Simulation summary

Formula & Symmetry & Theory & Remark & Result \\
\hline
Pd2GaBr7 & No. 2 & r2SCAN+rVV10 & - & total magnetic moment per formula unit 0.00 μB \\
BaRhBi2 & No. 63 & r2SCAN meta-GGA & - & total magnetic moment 0.00 μB per formula unit \\
NaSrSb & No. 189 & DFT (PBE) & - & total spin moment 0.00 μB/formula unit \\
Ca2YMoO5N & No. 36 & r2SCAN meta-GGA & - & total magnetic moment per formula unit 0.00 μB \\
Ni4Pt3 & Immm & r2SCAN meta-GGA & - & net moment 4.58 μB/formula unit \\
Zr2Co3Ge & No. 194 & DFT (PBE) & - & magnetic moment per formula unit 0.00 μB \\
Pr3FeAl3Si2 & No. 189 & r2SCAN meta-GGA & 4f moments left out & magnetic moment 0.00 μB per formula unit \\
yttrium oxytelluride & No. 194 & r2SCAN+rVV10 & - & total magnetic moment 0.00 μB/formula unit \\
Th2C2Sb & No. 12 & r2SCAN meta-GGA & - & magnetic moment per formula unit 0.00 μB \\
Heusler Co2TaAl & - & r2SCAN meta-GGA & - & total spin moment 2.0 μB/formula unit \\
silicon diphosphate & No. 176 & HSE06 hybrid DFT & - & magnetic moment per formula unit 0.00 μB \\
Ag2Sc3AsTe4 & R-3m & r2SCAN meta-GGA & - & net magnetic moment 0.00 μB per formula unit \\